* ScWC₂ in R3̄m: r2SCAN, from the Fermi surface mean plasma frequency 5.22 eV
* Sn₅Te₄I in I4/m: r2SCAN+rVV10, from the Fermi surface mean plasma frequency 3.39 eV
* cubic Laves phase HfMo₂: r2SCAN, from the Fermi surface mean plasma frequency 5.12 eV
* Ba₄PbBi₂SnO₁₂ in R3̄: r2SCAN, from the Fermi surface mean plasma frequency 2.85 eV